First-principles data

At the r²SCAN+rVV10 level, monoclinic SSb₄Se₅ [No. 11] shows a unit cell volume of 548.2 Å³ and a number of formula units Z of 2.
At the DFT-PBEsol level, hexagonal Cu₄InPt [No. 187] shows a unit cell volume of 82.40 Å³ and a number of atoms in the cell of 6.
At the DFT-PBEsol level, tetragonal CdMgS₂ [No. 122] shows a cell volume of 377.6 Å³ and a number of formula units Z of 4.
At the DFT-PBE level, tetragonal Ru₂SiTa [No. 139] shows a volume of the unit cell (8 atoms) of 115.6 Å³ and a volume per atom of 14.45 Å³.
At the DFT-PBEsol level, tetragonal CaMgSb [No. 129] shows a conventional cell volume of 157.6 Å³, a number of formula units Z of 2 and a volume per atom of 26.26 Å³.
According to HSE06+D3, Nd3GaO6 [Cmc21] has a unit-cell volume of 580.8 Å³, a number of atoms in the cell of 40 and a volume per atom of 14.52 Å³.
According to DFT (LDA), SrIn2P2 [P63/mmc] has a volume of the unit cell (10 atoms) of 252.3 Å³.
At the DFT-PBE level, monoclinic CrMo₂Sc [No. 10] shows a volume of the conventional unit cell (4 atoms) of 63.13 Å³.
At the PET-OMat-S (machine-learned potential) level, tetragonal AgAl₅NbTi [No. 123] shows a cell volume V (8 atoms) of 131.8 Å³.
According to DFT (LDA), trigonal CaGaGeH [No. 156] has a volume of the conventional unit cell (Z = 1) of 65.82 Å³.
At the PBE+D3(BJ) level, cubic GeS₂ [No. 205] shows a cell volume V (Z = 4) of 212.3 Å³ and a volume per atom of 17.69 Å³.
At the SevenNet-0 (machine-learned potential) level, Cd6Zn3HgSe2Te8 [C2] shows a unit cell volume of 1319 Å³ and a number of atoms in the cell of 40.